First-principles data

| Formula | Space group | Functional | DMC cohesive energy [eV/atom] |
|---|---|---|---|
| AlPO4 | I-4 | diffusion Monte Carlo on cohesion (with LDA's fixed nodes) | 5.90 |
| NaSr3SbO6 | R-3c | diffusion Monte Carlo on cohesion (with LDA's fixed nodes) | 4.96 |